DFT results

Cd(0001) on SnO2-ended BaSnO3(001) (cubic perovskite structure); r²SCAN+rVV10; interfacial distance: 2.45 Å
YF3(010) (β-YF3 type) covered by Na(110); r²SCAN+rVV10; interfacial distance: 2.23 Å
HfC(110) (rock salt type) covered by Au(111); r²SCAN+rVV10; interfacial distance: 2.23 Å
YPO4(100) (zircon type) covered by In(101); r²SCAN+rVV10; interfacial distance: 2.42 Å
Ca-terminated CaSnO3(010) (orthorhombic perovskite type) covered by CuZn(110); r²SCAN+rVV10; interfacial distance: 2.52 Å